With r²SCAN, we obtain for Ca5Sn2 (Ibam, No. 72) a volume of the unit cell of 899.1 Å³ and a number of atoms in the cell of 28.
With HSEsol, we obtain for Ag2SiSe3 (Cc, No. 9) a volume of the unit cell (Z = 4) of 553.7 Å³.
Calculations on tin dioxide (I4/m, No. 87) with r2SCAN+U+rVV10 yield a unit-cell volume of 358.8 Å³, a number of atoms in the cell of 24 and a volume per atom of 14.95 Å³.
With r²SCAN, we obtain for TiCu (P-6m2, No. 187) a cell volume V (2 atoms) of 28.36 Å³.
With SG4, we obtain for Ca2Zn4Al3Sn (C222) a cell volume (20 atoms) of 389.8 Å³.
Calculations on B2 PdBe with PBEsol yield a unit cell volume (2 atoms) of 21.90 Å³ and a volume per atom of 10.95 Å³.
Calculations on Ru2Nb2C3 (C2/m, No. 12) with PBEsol yield a conventional cell volume (14 atoms) of 163.3 Å³.
Calculations on Co4PtAl5 (P4/mmm, No. 123) with r²SCAN yield a volume of the unit cell (Z = 1) of 118.8 Å³.